Formula	Theory	Remark	Reciprocal of the frozen-ion interface capacitance per unit area [m²/F]	Frozen-ion interfacial contribution to the equivalent oxide thickness [Å]
tetragonal MoO2 (001) with a rhombohedral Al2O3 (01-12) overlayer	r2SCAN+rVV10	an idealized interface; this method failed its lab check	2.7	0.9
Au (100) with a monoclinic Al2O3 (100) overlayer	r2SCAN+rVV10	an idealized interface; this method failed its lab check	3.0	1.1